Calculated properties

According to r2SCAN+rVV10, a Ga2S5(11-1) slab (C2/m) (remark: perhaps lowered by a distortion) has a surface energy γ of 0.23 J m-2.
According to r2SCAN, the (013) surface of VCrB2 (Amm2) (no spin) has a surface energy γ of 3.59 J m-2.
At the MACE-MPA-0 (machine-learned potential) level, the (10-10) surface of CdHgS2 (R-3m) (4.7 Å film) shows a surface energy γ of 0.38 J m-2.
At the LDA level, a Sc3AsTe3(010) slab (P21/m) (thickness t = 9.9 Å) (remark: doubtful: it includes the strain energy of another functional's geometry) shows a surface energy γ of 0.87 J m-2.